{"compound": "anti-CdCl2-type Cs₂O", "observed": "cohesive energy = 2.47 eV per atom (atomization enthalpy at 298 K, from measured heats, thermochemical cycle), density = 4.65 g/cm³ (hexagonal, 298 K)", "method": "r2SCAN+rVV10", "energy above the convex hull [meV/atom]": 0.0, "cohesive energy per atom [eV/atom]": 2.66, "theoretical density [g cm⁻³]": 4.89}
{"compound": "tetragonal Al2 Ca1 S4", "space_group": "I422", "system": "uniaxial [100] strain of +1.6%", "method": "DFT (PBEsol)", "strain energy E_s [meV/atom]": 0.643, "applied uniaxial stress (σ > 0 for tension) [GPa]": 0.634}
{"compound": "PrB2O4Cl", "space_group": "P-1", "method": "DFT (r2SCAN)", "specific heat c_v at 298 K [J/(g K)]": 0.486}
{"compound": "hexagonal N1 Sc2", "space_group": "P6₃/mmc", "method": "DFT (r2SCAN)", "theoretical density [g cm⁻³]": 3.58, "formation energy ΔE_cp relative to the most competing phases [meV/atom]": 88, "cohesive energy per atom [eV/atom]": 5.66, "density of states at the Fermi level [per eV per atom]": 0.67}